When CsCd<sub>3</sub>Br<sub>7</sub> (C2/m) is calculated with r2SCAN+rVV10, the energy separation ΔE to the next valence band is 0.02 eV.
We ran r2SCAN with HSE06 band edges on a Ni-on-Ta substitution in double perovskite Sr<sub>2</sub>YTaO<sub>6</sub> (remark: further charges may be stable) and found that its ε(2-/3-) − E<sub>v</sub> is 3.19 eV and its E<sub>c</sub> − ε(2-/3-) is 2.28 eV.
We ran r2SCAN with HSE06 band edges on a missing Al atom in alumotantite (AlTaO<sub>4</sub>) (in the growth that favours it most) and found that its formation energy for E<sub>F</sub> in the middle of the band gap is 1.66 eV.
When monazite-type SrSeO<sub>4</sub> is calculated with DFT-r2SCAN, the distance to the convex hull is 0.0 meV atom⁻¹, the crystal binding energy relative to isolated atoms is 4.47 eV per atom and the calculated density is 4.38 g/cc. Experiment gives it a density of 4.23 g/cm³ (monoclinic).
We ran DFT-r2SCAN on Ta<sub>2</sub>Nb<sub>4</sub>C<sub>3</sub>P<sub>3</sub> (C2/c) and found that its Ta–C nearest-neighbor distance is 2.20 angstrom, its Nb–C nearest-neighbor distance is 2.23 angstrom and its Ta–P nearest-neighbor distance is 2.57 angstrom.
We ran DFT-PBEsol on VFe<sub>2</sub>Ni (R-3m) (on the lattice of MnFe2Ni) and found that its lowest ω<sub>opt</sub>(Γ) (< 0 if imaginary) is 29.84 1/cm.
We ran DFT-HSE06 on a neutral Ir-on-Rh antisite defect in Pu<sub>2</sub>Ir<sub>3</sub>Rh<sub>3</sub>B<sub>4</sub> (P6/mmm) (24-atom cell, from the pure elements) (remark: doubtful: it includes the strain energy of another functional's geometry) and found that its defect formation energy is -0.23 eV.
We ran r2SCAN+rVV10 on K<sub>3</sub>Au<sub>3</sub>As<sub>2</sub> (R-3m) (at 300 K) and found that its force from third-order IFCs as % of that from second-order IFCs at classical thermal displacements is 26, its % of heat-carrying phonon scattering from 4ph processes is 21 and its 100 × κ<sub>C</sub>/(κ<sub>P</sub> + κ<sub>C</sub>) is 14.
We ran rVV10 on AuGaSeTe (R3m) (on the lattice of TlGaSeTe) and found that its near-Fermi-level density of states (DOS, window half-width ≈ 0.2 eV) is 0.606 states/eV per atom.
We ran DFT-r2SCAN on Rh2SiSb (Pmc21) and found that its volume-specific absorption cross-section σ<sub>abs</sub>/V of a small sphere in H₂O (400–700 nm) is 10 μm²/μm³ and its volume-specific absorption cross-section σ<sub>abs</sub>/V of a small sphere in H₂O (700–1350 nm) is 3.7 μm²/μm³.
When Zr<sub>2</sub>IrAl<sub>3</sub> (P6<sub>3</sub>/mmc) is calculated with DFT-r2SCAN, the calculated density is 7.41 g/cc, the energy above the convex hull of competing phases is 11 meV atom⁻¹, the crystal binding energy relative to isolated atoms is 5.72 eV per atom and the DOS(E<sub>F</sub>) is 0.53 per eV per atom.
When Bi<sub>2</sub>MgMnS<sub>4</sub>Cl<sub>2</sub> (C2/m) is calculated with DFT-r2SCAN, the distance to the convex hull is 4 meV atom⁻¹, the crystal binding energy relative to isolated atoms is 3.47 eV per atom, the calculated density is 5.06 g/cc and the E<sub>form</sub> (SOC) is -1.022 eV per atom.
When VGa (Cmmm) is calculated with DFT (LDA), the ΔE<sub>f</sub> is -0.22 eV per atom.
We ran DFT-PBEsol on NaScPb<sub>2</sub>O<sub>6</sub> (R3) (+1% biaxial strain in the (10-10) plane) and found that its lowest ω<sub>opt</sub>(Γ) (< 0 if imaginary) is 117.7 1/cm.
When Cu at an interstitial site in gamma-B (in the growth that favours it most) is calculated with r2SCAN with HSE06 band edges, the ΔE<sub>f</sub>(q = +1) with the Fermi energy at the VBM is 1.87 eV, the ΔE<sub>f</sub>(q = 0) with the Fermi energy at the VBM is 4.04 eV and the ΔE<sub>f</sub>(q = -1) with the Fermi energy at the VBM is 6.71 eV.
When the KNbO<sub>3</sub>(010) (Amm2)/HfO<sub>2</sub>(110) (Fm-3m) heterojunction is calculated with r2SCAN+rVV10 with HSE06 band edges, the valence band offset of KNbO<sub>3</sub> with respect to HfO<sub>2</sub> is -0.84 eV and the conduction band offset of KNbO<sub>3</sub> with respect to HfO<sub>2</sub> is -2.98 eV.
When a missing Mg atom in L-Mg<sub>2</sub>NF (in the growth that favours it most) is calculated with r2SCAN with HSE06 band edges, the formation energy for E<sub>F</sub> in the middle of the band gap is 3.62 eV.
We ran HSE06+SOC on Ag2CdSnTe2Se2 (Fmm2) and found that its intrinsic Seebeck coefficient at room temperature with DOS scattering is -582 μV K⁻¹, its intrinsic Seebeck coefficient at 600 K with DOS scattering is -294 μV K⁻¹ and its intrinsic Seebeck coefficient at 900 K with DOS scattering is -195 μV K⁻¹.
When rocksalt KBr (Fm-3m) is calculated with rVV10, the rigidity modulus μ of the isotropic aggregate is 8.85 GPa, the Young's modulus of a randomly oriented polycrystal is 22.8 GPa, the isotropic Poisson's ratio is 0.287, the C<sub>11</sub> is 44.5 GPa, the C<sub>12</sub> is 4.4 GPa and the C<sub>13</sub> is 4.4 GPa. When it is measured, the shear modulus is 7.2 GPa (rocksalt), the Young's modulus is 26.9 GPa (cubic, single crystal), the Poisson's ratio is 0.283 (NaCl structure, polycrystal, 298 K, Voigt-Reuss-Hill average of single-crystal constants, from single-crystal elastic constants), the C11 is 35 GPa (single crystal, 298 K, adiabatic) and the C12 is 5.8 GPa (NaCl type, single crystal, 298 K, adiabatic).
When KMgH<sub>3</sub>(110) (Pm-3m) covered by PtSi(101) (Pnma) is calculated with r2SCAN+rVV10, the shortest interatomic distance across the interface is 1.64 angstrom and the interface dipole potential is 1.25 eV.
We ran r2SCAN+U on C8H8N2Na2O14U (P-1) and found that its C44 is 21.2 GPa, its C55 is 14.9 GPa, its C66 is 26.4 GPa, its C14 is 2.1 GPa, its C15 is -12.2 GPa and its C16 is -15.0 GPa.
When AgNi<sub>7</sub>Ta<sub>16</sub>O<sub>48</sub> (P-1) is calculated with r2SCAN+U (remark: the magnetic order is undecided), the magnetic moment per atom is 0.01 μB/atom.
We ran r2SCAN+rVV10 with HSE06 band edges on monolayer MoS<sub>2</sub> stacked on monolayer PbFI and found that its conduction band offset of MoS<sub>2</sub> with respect to PbFI is 0.0543 eV.
When ordered Ba<sub>0.5</sub>Sr<sub>0.5</sub>Au<sub>2</sub>O<sub>2</sub> (I-4m2) is calculated with MACE-MPA-0 (machine-learned potential), the ΔE<sub>f</sub> is -1.20 eV per atom.